Simulation summary

crystal, symmetry, functional, result
CsH2ICl8, #2, r2SCAN+rVV10, volume of the conventional unit cell (12 atoms) 311.3 Å³; volume per atom 25.94 Å³
Sn2CuO3, #99, r2SCAN+D3(BJ), volume of the conventional unit cell 191.2 Å³; number of formula units Z 2; volume per atom 15.94 Å³
Ga3PAs2, #44, PBE+D3, volume of the conventional unit cell 271.1 Å³; number of atoms in the cell 12; volume per atom 22.59 Å³
Ga3NiSc2, #194, r²SCAN, volume of the conventional unit cell 192.6 Å³; number of atoms in the cell 12
PtCu, Pmmn, PET-OMAD-S (machine-learned potential), volume of the conventional unit cell (4 atoms) 53.42 Å³
Al4FeHf, #51, r²SCAN, volume of the conventional unit cell (Z = 2) 187.6 Å³
MgSe, #136, PBEsol, volume of the conventional unit cell (Z = 4) 218.2 Å³
RbAsP2O7, #2, r²SCAN, volume of the conventional unit cell 358.8 Å³; number of atoms in the cell 22
Nb2FeCo2, Immm, PBEsol, volume of the conventional unit cell (10 atoms) 133.6 Å³
GaAl4NPAs3, #8, GFN1-xTB (tight binding), volume of the conventional unit cell 392.0 Å³; number of formula units Z 2
IrPt7, Fm-3m, PET-MAD-S 1.6 (machine-learned potential), volume of the conventional unit cell 486.6 Å³; number of atoms in the cell 32
PdRh4Mo5, #123, r²SCAN, volume of the conventional unit cell (Z = 1) 145.9 Å³